| formula | symmetry | system | functional | remark | result |
|---|---|---|---|---|---|
| N5Ta3 | Cmcm | substitutional arsenic impurity at the tantalum site, 8f site at (0, 0.13, 0.56) | DD-RSH-CAM | - | transition level above valence band (+4/+3) 0.80 eV; transition level below conduction band (+4/+3) 1.55 eV |
| Au3Ba2SnZn4 | P-4m2 | - | DFT (r2SCAN) | metallic, and in good metals electrons carry most of the heat | bulk over shear modulus 3.80; longitudinal sound speed 3.07 km/s; transverse sound speed 1.35 km/s; mean sound speed 1.53 km/s; Debye temperature 159 K; minimum lattice thermal conductivity 0.39 W/(m K) |
| SbSe | Imm2 | - | r2SCAN+rVV10 | - | wavelength (dip in reflectance) 660 nm; reflectance (dip in reflectance) 42 % |
| Ge2Rh9Sn3Y3 | P-62m | - | DFT (r2SCAN) | - | width of hyperbolic range 0.00 eV; mean interband ε2 from 800 to 2500 nm 40 |
| Ag2BiO3 | Pnn2 | substitutional chlorine impurity at the oxygen site, equilibrated with the material's decomposition phases, lattice site 4c (0.11, 0.71, 0.51) | r2SCAN with HSE06 band edges | further charges may be stable | formation energy with Fermi level at valence band top (charge -1) 2.30 eV |
| a-IWO (In:W = 89:11) | - | - | r2SCAN+rVV10 | a learned potential made the glass | harmonic heat capacity (500 K) 0.404 J/(g K); harmonic heat capacity (600 K) 0.416 J/(g K) |
| TiN(100) on a Ca4Bi2O(001) substrate | - | - | r2SCAN+rVV10 | - | shortest distance across 2.48 Å; interface dipole -0.186 eV |
| a-Hf-Al-Si-O (cation ratio Hf:Al:Si = 50:28:22) | - | - | r2SCAN+rVV10 | a learned potential made the glass | electronic dielectric constant 3.45; static dielectric constant 12.3 |
| AlCo2Ga2 | P-3m1 | - | DFT (PBEsol) | - | lowest optical phonon at the zone centre (negative if imaginary) 150.5 cm⁻¹ |
| MgHg2Se2Te | Cmc21 | - | PBEsol0 | - | theoretical band gap 0.9 eV |
| Hg7S32SnZn24 | Cm | - | r2SCANh | - | theoretical band gap 1.5 eV |
| Sc6As2P3S | C2/m | - | DFT (r2SCAN) | - | interband ε2 (3 eV) 11; interband ε2 (5 eV) 8.8 |